| crystal | space group | functional | ε2 at 0.5 eV excluding the intraband (Drude) term | ε2 at 0.75 eV excluding the intraband (Drude) term | ε2 at 1 eV excluding the intraband (Drude) term | ε2 at 1.25 eV excluding the intraband (Drude) term | ε2 at 1.5 eV excluding the intraband (Drude) term | ε2 at 2 eV excluding the intraband (Drude) term |
|---|---|---|---|---|---|---|---|---|
| Ir5Ga2Si | Pbam | r2SCAN meta-GGA | 42 | 41 | 34 | 27 | 28 | 31 |